Mn4SiP (Pnma); r²SCAN; unit cell volume (24 atoms) 300.2 Å³; volume per atom 12.51 Å³
wurtzite CuCl (P63mc); GFN1-xTB (tight binding); unit cell volume (Z = 2) 83.66 Å³
SnSi4Ge5 (Cm); PET-OMat-S (machine-learned potential); unit cell volume 465.8 Å³; number of atoms in the cell 20
spinel magnesium chromite; MACE-MPA-0 (machine-learned potential) (remark: not the ground state); unit cell volume (56 atoms) 607.8 Å³; volume per atom 10.85 Å³
silver nitrate (AgNO₃) (R3̄c, rhombohedral); r²SCAN+rVV10; unit cell volume (hexagonal axes) 379.8 Å³; number of atoms in the cell 30
V₇B₄C₄ (Immm, orthorhombic); r²SCAN; unit cell volume 262.2 Å³; number of formula units Z 2; volume per atom 8.740 Å³
Sr₃Pd₆PtB₂ (R3̄m, rhombohedral); r²SCAN; unit cell volume (hexagonal axes, 36 atoms) 630.7 Å³
AgLaY (Cmcm, orthorhombic); PET-MAD-S 1.6 (machine-learned potential); unit cell volume (Z = 4) 342.9 Å³
MnFePd₃Ni₃ (P4mm, tetragonal); PBEsol; unit cell volume 99.84 Å³; number of formula units Z 1
Y₂Ni₂Sn (Immm, orthorhombic); HSE06; unit cell volume 197.5 Å³; number of atoms in the cell 10
Hf₄Pt₄Zn₃Cd (P1̄, triclinic); PBEsol; unit cell volume (12 atoms) 205.1 Å³
Cu₃Ga (P6₃/mmc, hexagonal); r²SCAN; unit cell volume 97.28 Å³; number of formula units Z 2; volume per atom 12.16 Å³